First-principles data

We ran AM05 on RuAgBi2O6 in R3 and found that its unit cell volume (hexagonal axes, 30 atoms) is 419.4 Å³.
We ran r2SCAN+rVV10 on CuCo2Se3 in P3m1 and found that its unit cell volume is 818.4 Å³ and its number of formula units Z is 8.
We ran MS2 on Hf2TiC3 in P-3m1 and found that its unit cell volume is 69.43 Å³ and its number of formula units Z is 1.
We ran SevenNet-0 (machine-learned potential) on Hg2AgF3 in P-3m1 and found that its unit cell volume (Z = 1) is 96.17 Å³ and its volume per atom is 16.03 Å³.
We ran r²SCAN on Ba2ScOsO6 in R-3m and found that its unit cell volume (hexagonal axes, 60 atoms) is 819.0 Å³.
We ran PBE on ThICl3 in I213 and found that its unit cell volume is 1758 Å³, its number of formula units Z is 8 and its volume per atom is 43.96 Å³.
When Ti2VTe4 in Cm is calculated with r²SCAN, the unit cell volume is 352.7 Å³, the number of formula units Z is 2 and the volume per atom is 25.19 Å³.
When RbAu4InS4 in F222 is calculated with r2SCAN+rVV10, the unit cell volume (40 atoms) is 1004 Å³ and the volume per atom is 25.10 Å³.
We ran HSE06 on Ag2InSbSe4 in Ama2 and found that its unit cell volume is 938.6 Å³, its number of formula units Z is 4 and its volume per atom is 29.33 Å³.
We ran r²SCAN on V4GaC3 in P63/mmc and found that its unit cell volume (16 atoms) is 165.3 Å³.
We ran r²SCAN on Ba8MgGa2 in Imm2 and found that its unit cell volume (22 atoms) is 1006 Å³.
When MgTaNbO6 in P-421m is calculated with MACE-MPA-0 (machine-learned potential), the unit cell volume (18 atoms) is 213.1 Å³.
When In3SbTe4 in R-3m is calculated with r2SCAN+rVV10, the unit cell volume (hexagonal axes) is 731.0 Å³ and the number of atoms in the cell is 24.
When pyrochlore Sm2Tc2O7 is calculated with r²SCAN, the unit cell volume (Z = 8) is 1112 Å³ and the volume per atom is 12.64 Å³.
When gamma-ZrH in P42/mmc is calculated with LDA, the unit cell volume is 49.53 Å³ and the number of formula units Z is 2.
We ran rVV10 on MnCoNi2Al4 in P4/mmm and found that its unit cell volume is 96.77 Å³ and its number of atoms in the cell is 8.
When Tl3Mo4O12 in R-3 is calculated with r2SCAN+U, the unit cell volume (hexagonal axes) is 2088 Å³ and the number of formula units Z is 6.
When Sc7C2Sb3 in Cmmm is calculated with r²SCAN, the unit cell volume is 467.8 Å³, the number of atoms in the cell is 24 and the volume per atom is 19.49 Å³.
We ran PBEsol on V6AgSe8 in R-3 and found that its unit cell volume (hexagonal axes) is 824.8 Å³, its number of atoms in the cell is 45 and its volume per atom is 18.33 Å³.
When MnP-type FeP is calculated with PET-OMat-S (machine-learned potential), the unit cell volume is 90.56 Å³, the number of atoms in the cell is 8 and the volume per atom is 11.32 Å³.
We ran PET-OMAD-S (machine-learned potential) on MgCdHg2S4 in Pmm2 and found that its unit cell volume is 195.1 Å³, its number of atoms in the cell is 8 and its volume per atom is 24.39 Å³.
We ran optPBE-vdW on K4Pd2SO5 in Cm and found that its unit cell volume is 386.7 Å³ and its number of formula units Z is 2.
We ran PET-OMat-S+D3(BJ) (machine-learned potential) on Sr2PI in R-3m and found that its unit cell volume (hexagonal axes) is 402.3 Å³ and its number of formula units Z is 3.
We ran r²SCAN on Zn3SnSeTe3 in P4/mmm and found that its unit cell volume is 198.6 Å³ and its number of atoms in the cell is 8.